First-principles data

When Bi2O3 [Fdd2, orthorhombic] is calculated with PET-OMat-S (machine-learned potential), the cell volume (Z = 8) is 991.2 Å³.

We ran rev-vdW-DF2 on AlBN2 [C2/m, monoclinic] and found that its unit cell volume is 357.8 Å³ and its number of atoms in the cell is 32.

When HgZnSe2 [P3m1, trigonal] is calculated with PBEsol, the volume of the unit cell is 101.9 Å³ and the number of atoms in the cell is 4.

When SnGeSeTe [R3m, rhombohedral] is calculated with HSE06, the unit cell volume (hexagonal axes, 12 atoms) is 332.4 Å³.

When Hf4CAs [I41md] is calculated with r2SCAN, the volume of the unit cell is 471.2 Å³ and the number of formula units Z is 4.

We ran vdW-DF-cx on Ta2O5 [Cmmm] and found that its conventional cell volume (Z = 2) is 194.3 Å³.

When LuBiO2 [R-3m, rhombohedral] is calculated with PBEsol, the unit cell volume (hexagonal axes, Z = 3) is 207.1 Å³.

When Mn3Au4 [I4/mmm, tetragonal] is calculated with r2SCAN, the unit cell volume (14 atoms) is 232.1 Å³.

When K3La3ZrSe8 [R-3m] is calculated with r2SCAN+rVV10, the cell volume (hexagonal axes) is 1464 Å³ and the number of formula units Z is 3.

We ran PBE+D3(BJ) on HfVS4 [P2/m, monoclinic] and found that its cell volume is 113.1 Å³ and its number of atoms in the cell is 6.

We ran r2SCAN on MgPb [R-3m] and found that its cell volume V (hexagonal axes) is 156.1 Å³ and its number of formula units Z is 3.

When CsAs [P212121, orthorhombic] is calculated with r2SCAN+rVV10, the unit cell volume is 601.6 Å³ and the number of atoms in the cell is 16.

We ran PBE on NiFe [C2/m, monoclinic] and found that its unit cell volume is 90.75 Å³ and its number of formula units Z is 4.

When Be3ZnTeS3 [R3m] is calculated with optPBE-vdW, the unit cell volume (hexagonal axes, 24 atoms) is 433.1 Å³.

When MgZnSi2N4 [I-4, tetragonal] is calculated with PET-OMAD-S+D3(BJ) (machine-learned potential), the conventional cell volume is 163.7 Å³, the number of atoms in the cell is 16 and the volume per atom is 10.23 Å³.

When YZnSn [P63/mmc, hexagonal] is calculated with r2SCAN+rVV10, the cell volume is 273.8 Å³, the number of atoms in the cell is 12 and the volume per atom is 22.82 Å³.

When Hg5SeTe4 [Imm2, orthorhombic] is calculated with LDA, the volume of the unit cell (20 atoms) is 648.3 Å³.

When AuCuF6 [P21/c, monoclinic] is calculated with SevenNet-0 (machine-learned potential), the cell volume is 217.4 Å³ and the number of formula units Z is 2.

We ran GFN1-xTB (tight binding) on Ga4AlP5 [Imm2] and found that its cell volume is 445.3 Å³ and its number of formula units Z is 2.

We ran r2SCAN+rVV10 on Tl4SnI6 [Pbam, orthorhombic] and found that its unit cell volume is 850.7 Å³ and its number of atoms in the cell is 22.

When Ce3Tl [Pm-3m, cubic] is calculated with SevenNet-0 (machine-learned potential), the cell volume V (4 atoms) is 112.7 Å³.

We ran GFN1-xTB (tight binding) on CoNiSi4 [P4/mmm, tetragonal] and found that its conventional cell volume (6 atoms) is 84.92 Å³ and its volume per atom is 14.15 Å³.

We ran PBEsol on Mg2Ru3O8 [C2/m, monoclinic] (remark: doubtful) and found that its unit cell volume is 278.9 Å³, its number of formula units Z is 2 and its volume per atom is 10.73 Å³.

When Cd2ZnS3 [Cc, monoclinic] is calculated with r2SCAN+rVV10, the conventional cell volume is 550.8 Å³ and the number of atoms in the cell is 24.